| compound | space group | system | functional | remark | surface energy σ [J/m2] |
|---|---|---|---|---|---|
| NaCa<sub>3</sub>Bi<sub>2</sub>H (sodium calcium bismuth hydride) | #71 | (1 0 0) surface, film thickness 9.2 Å | HISS+SOC | doubtful: it includes the strain energy of another functional's geometry | 0.8 |
| calcium tungstate(0 0 1) | #13 | top layer O, then O | r²SCAN | - | 0.6 |
| SnGe<sub>3</sub>S<sub>2</sub>Se<sub>2</sub>(11-20) | #160 | film thickness 7.8 Å | GGA-PBEsol | - | 0.3 |
| SrTeO4 | Pbcn | (001) surface, 7.6 Å film | MACE-MPA-0 (machine-learned potential) | - | 0.9 |
| Hg2SeTe | Pmn21 | (100) surface, 4.5 Å film | HSE | doubtful: it includes the strain energy of another functional's geometry | 0.1 |
| SrLa<sub>2</sub>BeN<sub>3</sub> (strontium lanthanum beryllium nitride) | #123 | (1 0 1) surface | GGA-PBEsol | - | 1.0 |
| LiNbSeS(11-20) | #160 | - | r2SCAN+rVV10 | - | 1.6 |
| SmAgAs<sub>2</sub> (samarium silver arsenide) | #62 | (4 1 0) surface | r²SCAN | perhaps lowered by a distortion | 0.9 |
| tetragonal BiOCl | P4/nmm | (001) surface | r2SCAN+rVV10 | - | 0.2 |
| intermetallic NaAu<sub>4</sub>Ga<sub>2</sub>(1 0 -2) | #14 | - | r²SCAN | - | 0.7 |
| intermetallic GdFePd<sub>6</sub>(1 1 0) | #225 | - | r²SCAN | - | 1.5 |
| Sc<sub>5</sub>AsTe<sub>5</sub>(0 1 0) | #12 | - | r²SCAN | - | 0.3 |